At the PBEsol+DMFT level, WC-type NbN (P-6m2, #187) (strained +3% in shear between [11-20] and [1-100]) shows an electronic heat capacity coefficient of 0.260 mJ/(mol K²). In the lab, unstrained NbN (phase not stated) shows a Sommerfeld coefficient of 2.6 mJ/(mol K²) (low-temperature specific heat).